Ag3AsCa3P2 [P3, trigonal] by DFT-PBEsol -> conventional cell volume 353.0 Å³, number of atoms in the cell 18
HgBi2 [P-3m1] by r²SCAN+rVV10 -> conventional cell volume 96.18 Å³, number of atoms in the cell 3
Mo5Ta3 [I4/mmm, tetragonal] by DFT-r2SCAN -> conventional cell volume (16 atoms) 262.2 Å³
B3N2P [I-4m2, tetragonal] by GFN1-xTB (tight binding) -> conventional cell volume (12 atoms) 93.57 Å³
BeCd3S2Se2 [R3m, rhombohedral] by r²SCAN+rVV10 -> conventional cell volume (hexagonal axes) 464.5 Å³, number of formula units Z 3, volume per atom 19.35 Å³
CaPt2Y [C2, monoclinic] by DFT-r2SCAN -> conventional cell volume (8 atoms) 179.0 Å³
BeCs2Mn4P4 [P-4m2, tetragonal] by r²SCAN+rVV10 -> conventional cell volume (11 atoms) 277.8 Å³, volume per atom 25.25 Å³
Co2Cr3NSi [Fd-3m, cubic] by DFT-PBEsol -> conventional cell volume 1117 Å³, number of formula units Z 16, volume per atom 9.970 Å³
ClNaPbSe [R3m, rhombohedral] by MS2 -> conventional cell volume (hexagonal axes) 323.8 Å³, number of formula units Z 3, volume per atom 26.99 Å³
BiLu2O2 [I4/mmm, tetragonal] by MACE-MPA-0 (machine-learned potential) -> conventional cell volume (Z = 2) 189.6 Å³
InGa2AlO6 [C2/c] by DFT-HSE06 -> conventional cell volume 440.4 Å³, number of formula units Z 4, volume per atom 11.01 Å³
magnesium metastannate [R3c, rhombohedral] by r²SCAN+rVV10 -> conventional cell volume (hexagonal axes, Z = 6) 331.2 Å³, volume per atom 11.04 Å³
Ga4AlInN6 [R3] by PET-OMat-S+D3(BJ) (machine-learned potential) -> conventional cell volume (hexagonal axes) 429.9 Å³, number of formula units Z 3
Cd2Mg2S3Te [R3m, rhombohedral] by DFT-r2SCAN -> conventional cell volume (hexagonal axes) 636.9 Å³, number of formula units Z 3
Pt4AgTiCu4 [Pmmm] by MACE-MPA-0 (machine-learned potential) -> conventional cell volume 144.0 Å³, number of atoms in the cell 10
Al2Pb5Te8 [P-3m1, trigonal] by r²SCAN+rVV10 -> conventional cell volume 511.4 Å³, number of formula units Z 1